First-principles data

- Rb2Ca2US6 (C2/m): r2SCAN+rVV10 shifted to the HSE06 gap refractive index approximately perpendicular to (001) at a wavelength of 589 nm 2.18, 589 nm refractive index along an indicatrix axis inclined at 4° to a 2.31, refractive index along the b axis at 589 nm 2.34
- CdIn2O4 (I41/amd), Sn substituting for Cd, 1 in 4: GGA-PBEsol substitution energy E_sub 0.16 eV
- Cd4Te3S (Pmm2), electrons: r2SCAN + SOC S at carrier concentration 1e+18 cm⁻³ and T = 600 K -300 uV/K, S at carrier concentration 1e+19 cm⁻³ and T = 600 K -131 uV/K, S at carrier concentration 1e+20 cm⁻³ and T = 600 K -44 uV/K
- Cu2Al2Te3Se (#5), hole-type charge carriers: r2SCAN + SOC S at carrier concentration 1e+18 cm⁻³ and T = 300 K 432 uV/K, S at carrier concentration 1e+19 cm⁻³ and T = 300 K 248 uV/K, S at carrier concentration 1e+20 cm⁻³ and T = 300 K 120 uV/K, S at carrier concentration 1e+21 cm⁻³ and T = 300 K 49 uV/K
- Ta2Cr (Cmcm): r²SCAN mean atomic volume 15.8 Å³/atom
- CsCaAsS4 (#11): r2SCAN+rVV10 shifted to the HSE06 gap E_onset (direct absorption, α = 1/μm) 3.34 eV, calculated onset energy in excess of the band gap Eg 0.24 eV, E_onset (direct absorption, α = 10/μm) 3.92 eV, absorption coefficient at 589 nm from direct transitions 0.00 per μm, ideal PCE at 0.5 μm absorber thickness (direct transitions only) 2.0 %
- KTl2NdI6 (R3): r2SCAN+rVV10 mean atomic volume 46.3 Å³/atom
- Sn2Si4C3Ge3 (#25), +2% (010) biaxial strain: TPSS density of states within about 0.4 eV of the Fermi energy 0.039 states/eV per atom
- IrPdCuAl (#216): DFT-LDA lowest zone-center optical phonon frequency (negative if imaginary) 160.0 cm^-1
- BaCeSn2S6 (#26): HSE calculated smallest direct gap 0.87 eV
- Y6C2S (#12): r²SCAN plasma energy ħω_p 2.33 eV, rms Fermi velocity ⟨v_F²⟩^(1/2) 3.06 ×10⁵ m/s, ρλ 29.2 ×10⁻¹⁶ Ω m², lowest plasma frequency ωp 1.04 eV, max. plasma freq. 3.32 eV, electrical resistivity times electron mean free path (ρ·λ) for transport along the best axis 14.9 ×10⁻¹⁶ Ω m²
- huntite-type YAl3(BO3)4, Si-for-Al substitution: r2SCAN with HSE06 band edges ZPL (h⁺ capture at q = 0) 6.26 eV, Franck–Condon shift for hole capture at charge 0 2.34 eV, average phonon energy for hole capture in charge state 0 89 meV, Huang–Rhys factor S (lower bound, hole capture, q = 0) 26.3, classical barrier height Eb for nonradiative h⁺ capture at q = 0 1.64 eV, photoluminescence peak energy for radiative recombination of a valence-band hole with the defect in charge state 0 3.92 eV